Computed values

Task: estimate the hybrid DFT (HSE06) result for orthorhombic Ac₂NCl₃ in Ibam.
Answer: calculated band gap 4.27 eV

Task: estimate the r2SCAN+D3(BJ) result for a neutral Mo-on-Nb antisite (next to 6 Se) in NbMoSSe3 in Pmm2 (24-atom cell, from the pure elements).
Answer: formation energy 0.63 eV

Task: estimate the PBEsol on HSE06 bands result for negative charge carriers (e⁻) in cubic ordered InAs₀.₂₅P₀.₇₅ in P4̄3m.
Answer: highest phonon energy 41 meV

Q: What does DFT (r2SCAN) give for TiCoRhZn in F-43m?
A: The calculated band gap is 0.00 eV.

Task: estimate the DFT (r2SCAN) result for tetragonal ZrPd₇Sb₂ in I4/mmm.
Answer: mean interband ε2 from 800 to 2500 nm 36

Task: estimate the DFT (r2SCAN) result for orthorhombic NbWCo in Fddd.
Answer: interband ε2 (3 eV) 22 and interband ε2 (5 eV) 15

Q: What does DFT (r2SCAN) give for orthorhombic YPdZn₂ in Cmcm?
A: The absorption of a small sphere in water (400 to 700 nm) is 22 μm²/μm³ and the absorption of a small sphere in water (700 to 1350 nm) is 4.4 μm²/μm³.

Q: What does DFT (r2SCAN) give for orthorhombic Sr₂LaPd in Cmcm?
A: The plasma frequency is 2.00 eV, the rms Fermi velocity is 2.75 ×10⁵ m/s, the lowest plasma frequency is 1.94 eV, the highest plasma frequency is 2.10 eV and the resistivity times mean free path along best axis is 31.5 ×10⁻¹⁶ Ω m².